DFT results

Ti3Co4Sn [P4/mmm] | r2SCAN | single-crystal elastic constant C11 302 GPa | single-crystal elastic constant C12 83.4 GPa | single-crystal elastic constant C13 115 GPa | single-crystal elastic constant C33 258 GPa | single-crystal elastic constant C44 105 GPa | single-crystal elastic constant C66 83.7 GPa
calcium vanadium oxide (Ca4V2O9) [No. 165] | r²SCAN + spin-orbit coupling | spin splitting of the valence band 0.00 meV | VB spin-splitting coefficient α 0.00 eV Å | magnitude of the conduction-band spin splitting 0.00 meV | SOC-induced spin-splitting parameter α (conduction band) 0.00 eV Å